tetragonal lanthanum platinum selenide La₅PtSe₄ (I4/mmm)
functional: r²SCAN
energy below which phonons contribute half of the electrical resistivity at 77 K: 7.4 meV

rhombohedral ordered Hf₀.₅Ti₀.₅N (R3̄m)
functional: PBEsol + SOC
energy below which phonons contribute half of the electrical resistivity at 77 K: 21 meV

LaRhIr (Imma)
functional: PBEsol + SOC
energy below which phonons contribute half of the electrical resistivity at 77 K: 12 meV

orthorhombic scandium nickel silicide ScNi₄Si (Cmmm)
functional: r²SCAN
energy below which phonons contribute half of the electrical resistivity at 77 K: 16 meV

HoIrSn (P-62m)
functional: r²SCAN
energy below which phonons contribute half of the electrical resistivity at 77 K: 9.5 meV

Sc3SiS2 (Immm)
functional: r²SCAN
energy below which phonons contribute half of the electrical resistivity at 77 K: 21 meV

orthorhombic Y-Mg-Rh-Zn compound Y₃MgRh₃Zn₂ (Amm2)
functional: r²SCAN
energy below which phonons contribute half of the electrical resistivity at 77 K: 11 meV

cubic Ta-Rh-Ir compound Ta₆RhIr (Pm3̄)
functional: PBEsol + SOC
energy below which phonons contribute half of the electrical resistivity at 77 K: 15 meV

tetragonal Nb-Mo-Sn compound Nb₂MoSn (P4₂/mmc)
functional: PBEsol + SOC
energy below which phonons contribute half of the electrical resistivity at 77 K: 20 meV

TaGe (P213)
functional: PBEsol + SOC
energy below which phonons contribute half of the electrical resistivity at 77 K: 14 meV

Ag2Au3 (I4/mmm)
functional: r²SCAN
energy below which phonons contribute half of the electrical resistivity at 77 K: 9.1 meV

CaCu5-type SrPt₅
functional: PBEsol + SOC
energy below which phonons contribute half of the electrical resistivity at 77 K: 9.4 meV

tetragonal scandium cobalt silicide Sc₅Co₄Si₁₀ (P4/mbm)
functional: GGA-PBEsol
energy below which phonons contribute half of the electrical resistivity at 77 K: 16 meV

tetragonal lanthanum iridium arsenide LaIrAs (I4₁md)
functional: PBEsol + SOC
energy below which phonons contribute half of the electrical resistivity at 77 K: 8.4 meV

TbAgSn (P63mc)
functional: r²SCAN
energy below which phonons contribute half of the electrical resistivity at 77 K: 10 meV

Y2Au3GaAl4 (P-4m2)
functional: PBEsol + SOC
energy below which phonons contribute half of the electrical resistivity at 77 K: 8.7 meV

Co2PdTe4 (Fd-3m)
functional: r²SCAN
energy below which phonons contribute half of the electrical resistivity at 77 K: 11 meV

tetragonal yttrium nickel gallium silicide YNi₂GaSi (P4/nmm)
functional: r²SCAN
energy below which phonons contribute half of the electrical resistivity at 77 K: 14 meV

ThRu (Cmcm)
functional: r²SCAN
energy below which phonons contribute half of the electrical resistivity at 77 K: 9.7 meV

tetragonal yttrium copper silicide YCu₂Si₂ (I4/mmm)
functional: r²SCAN
energy below which phonons contribute half of the electrical resistivity at 77 K: 16 meV

tetragonal lanthanum indium germanide LaIn₂Ge (P4mm)
functional: r²SCAN
energy below which phonons contribute half of the electrical resistivity at 77 K: 11 meV

orthorhombic Sm-Au-Al compound SmAuAl (Pnma)
functional: r²SCAN
energy below which phonons contribute half of the electrical resistivity at 77 K: 9.6 meV

BaNb7O9 (P4/mmm)
functional: r²SCAN
energy below which phonons contribute half of the electrical resistivity at 77 K: 22 meV

hexagonal yttrium rhodium silicide Y₂RhSi₃ (P6₃/mmc)
functional: r²SCAN
energy below which phonons contribute half of the electrical resistivity at 77 K: 17 meV